Calculated properties

At the r2SCAN+rVV10 level, KNiPS₄ in P4₂/mnm shows an rms atomic displacement of potassium per Cartesian direction at 0 K of 0.071 angstrom, an rms atomic displacement of nickel per Cartesian direction at 0 K of 0.050 angstrom, an rms atomic displacement of phosphorus per Cartesian direction at 0 K of 0.054 angstrom and an rms atomic displacement of sulfur per Cartesian direction at 0 K of 0.062 angstrom.
At the r2SCAN+rVV10 with HSE06 band edges level, antisite F on the O sublattice in SnPO₃F in P2₁/c (site 4e at 0.24 0.58 0.98) shows a (+/−) thermodynamic transition level above the valence band edge of 2.72 eV and a (+/−) thermodynamic transition level below the conduction band edge of 1.74 eV.
At the r2SCAN+rVV10 level, Li₂Pb₃ZrSe₆ in C2/m shows a minimum Zr–Se interatomic distance of 2.70 angstrom, a minimum Li–Se interatomic distance of 2.80 angstrom and a minimum Pb–Se interatomic distance of 2.97 angstrom.
According to r2SCAN+U, CaFe₃O(PO₄)₃ in P2₁/m (at 300 K) has a lattice thermal conductivity κL of 2.7 W m-1 K-1, a κL (isotopically pure) of 2.7 W m-1 K-1, a lattice thermal conductivity κL for 100 nm grains of 2.2 W m-1 K-1, a lattice contribution to the thermal diffusivity of 1.2 mm²/s, a heat capacity at constant volume (Cv) of 2.32 MJ/(m³ K) and a specific-heat-weighted anharmonic phonon linewidth in percent of frequency of 2.6.
At the r²SCAN level, ordered InGaS₂.₅Se₀.₅ in C2 shows a lowest zone-centre optic mode frequency (negative when imaginary) of 58.72 cm⁻¹.
According to HSE06+SOC, electrons in CuInS2 in Pna21 has a Seebeck coefficient at 600 K and a carrier concentration of 1e+18 cm⁻³ of -346 μV K⁻¹, a Seebeck coefficient at 600 K and a carrier concentration of 1e+19 cm⁻³ of -165 μV K⁻¹ and a Seebeck coefficient at 600 K and a carrier concentration of 1e+20 cm⁻³ of -53 μV K⁻¹.
According to r²SCAN, recoil-free γ-ray resonance absorption by osmium-189 in Cs₂OsF₆ in P3̄m1 has an Os Mössbauer isomer shift with respect to the ¹⁸⁹Ir source of 1.47 mm/s.
At the r2SCAN+rVV10 shifted to the HSE06 gap level, C18H32Cl2N2O4 in P-1 shows a n∞ of 1.70, a high-frequency relative permittivity of 2.91, a refractive index at a wavelength of 589 nm of 1.76, a double refraction at long wavelengths of 0.311, a Δn at 589 nm of 0.427 and a threshold energy for direct absorption of 1 per micrometer of 3.38 eV.